When Be_B in Al1 B1 Cu2 S4 (No. 82) (at the chemical potential limit most favorable to the defect) is calculated with r2SCAN with HSE06 band edges (remark: further charges may be stable), the formation energy (charge 0, Fermi level at VBM) is 0.33 eV and the formation energy (charge -1, Fermi level at VBM) is 1.21 eV. We ran r2SCAN+rVV10 on Ga1 In1 S1 Se3 Zn1 (No. 1) and found that its energy above hull (E_hull) is 12 meV per atom, its cohesion energy is 3.42 eV atom⁻¹ and its mass density is 4.99 g cm⁻³. We ran r2SCAN on Ag4 In1 Zn2 (No. 1) and found that its silver 4d density of states at the Fermi energy per eV per silver atom is 0.046, its zinc 3d density of states at the Fermi energy per eV per zinc atom is 0.006, its indium 5s density of states at the Fermi energy per eV per indium atom is 0.097 and its indium 5p density of states at the Fermi energy per eV per indium atom is 0.50. We ran r2SCAN on Ti4MoWC4 (Pm) (-1.5% biaxial strain in the (001) plane) and found that its frequency of the lowest Γ-point optical mode (negative values denote imaginary frequencies) is 133.2 1/cm. We ran r2SCAN+rVV10 on Nb2 Ni1 Te6 (No. 12) and found that its nickel 3d density of states at the Fermi energy per eV per nickel atom is 0.24, its niobium 4d density of states at the Fermi energy per eV per niobium atom is 0.50, its tellurium 5s density of states at the Fermi energy per eV per tellurium atom is 0.006 and its tellurium 5p density of states at the Fermi energy per eV per tellurium atom is 0.16. We ran r2SCAN+rVV10 on C13H11ClN2O7 (No. 2) and found that its energy above hull (E_hull) is 565 meV per atom, its cohesion energy is 4.73 eV atom⁻¹ and its mass density is 1.65 g cm⁻³. We ran r2SCAN on CaLaRhAu (Amm2) and found that its electron occupation of the 5d subshell per gold atom is 9.7 and its occupied Au 5d band center relative to the Fermi level is -5.04 eV. We ran r2SCAN on C2 Ta2 V1 (No. 166) and found that its volume per atom is 11.9 Å3/atom. We ran r2SCAN on As2 H2 K1 O8 Sc1 (No. 15) and found that its vibrational Helmholtz energy A_vib at 50 K is 105 meV per atom, its vibrational Helmholtz energy A_vib at 100 K is 103 meV per atom, its vibrational Helmholtz energy A_vib at 200 K is 93 meV per atom, its vibrational Helmholtz energy A_vib at 298 K is 76 meV per atom, its vibrational Helmholtz energy A_vib at 600 K is -6 meV per atom and its vibrational Helmholtz energy A_vib at 1000 K is -165 meV per atom. We ran HSE06 + spin-orbit coupling on electrons in Cd2 H2 O6 S1 (No. 15) and found that its S (900 K, doping 1e+18 cm⁻³) is -529 μV K⁻¹, its S (900 K, doping 1e+19 cm⁻³) is -332 μV K⁻¹ and its S (900 K, doping 1e+20 cm⁻³) is -151 μV K⁻¹. We ran r2SCAN+rVV10 on fcc platinum (100) on top of tetragonal FeNi (001) and found that its work of separation W_sep is 5.46 J/m^2, its smallest cross-interface atomic separation is 2.52 angstrom and its contact potential difference Φ(film) − Φ(substrate) is 0.999 eV. We ran r2SCAN+rVV10 on Ag3 Cs1 P2 Rb2 (No. 166) and found that its energy above hull (E_hull) is 0.0 meV per atom, its cohesion energy is 2.79 eV atom⁻¹ and its mass density is 5.02 g cm⁻³.